{"formula": "hexagonal Pd₃CoGe₂", "sg": "P-62m", "xc": "r2SCAN meta-GGA", "average volume per atom [Å³ per atom]": 14.4}